Calculations on Sr₄Zn₃In in Pmm2 with r²SCAN yield a nearest-neighbour Zn–Zn distance of 2.67 Å, a distance between the nearest zinc and indium atoms of 2.80 Å, a distance between the nearest strontium and zinc atoms of 3.23 Å and a distance between the nearest strontium and indium atoms of 3.41 Å.
Calculations on RhZnSn4 in I4/mcm with r²SCAN yield a distance between the nearest rhodium and zinc atoms of 2.82 Å and a distance between the nearest rhodium and tin atoms of 2.86 Å.
Calculations on Nd₂Zr₂O₅S₂ in I4/mmm with r²SCAN yield a distance between the nearest zirconium and oxygen atoms of 1.96 Å, a distance between the nearest neodymium and oxygen atoms of 2.56 Å and a distance between the nearest neodymium and sulfur atoms of 2.94 Å.
Calculations on Sr₂CePaO₆ in P2₁/c with r²SCAN yield a distance between the nearest protactinium and oxygen atoms of 2.17 Å, a distance between the nearest cerium and oxygen atoms of 2.37 Å and a distance between the nearest strontium and oxygen atoms of 2.50 Å.